- rhombohedral GeH₆NiO₆ (No. 148): r2SCAN+U unit-cell volume (hexagonal axes, 168 atoms) 1236 Å³
- tetragonal C₅Ta₄W (No. 87): r2SCAN unit-cell volume 219.2 Å³, number of atoms in the cell 20
- Cs2GeCl5Br (I4mm): PBEsol unit-cell volume 543.0 Å³, number of atoms in the cell 18
- tetragonal AlCuNi₂ (No. 119): BLYP unit-cell volume 98.05 Å³, number of atoms in the cell 8
- monoclinic Hf₃Se₆SnTe₂ (No. 10): vdW-DF-C09 unit-cell volume (Z = 1) 320.9 Å³
- hexagonal cesium magnesium tribromide (No. 194): r2SCAN+rVV10 unit-cell volume (Z = 2) 318.3 Å³, volume per atom 31.83 Å³
- monoclinic CuLa₂N₄Si (No. 12): r2SCAN unit-cell volume 448.6 Å³, number of atoms in the cell 32
- K3SeF7 (P4/mbm): r2SCAN unit-cell volume 359.3 Å³, number of formula units Z 2
- monoclinic Ba₅S₃SeTe (No. 8): HSE06 unit-cell volume 714.4 Å³, number of formula units Z 2, volume per atom 35.72 Å³
- monoclinic NbSe₄Ta₂ (No. 12): r2SCAN unit-cell volume 283.4 Å³, number of atoms in the cell 14, volume per atom 20.24 Å³
- tetragonal Na₂RbSe₄Ta (No. 121): PET-OMat-S (machine-learned potential) unit-cell volume 529.3 Å³, number of atoms in the cell 16
- tetragonal Pt₂Si₂TiZr (No. 115): HSE06 unit-cell volume 106.2 Å³, number of formula units Z 1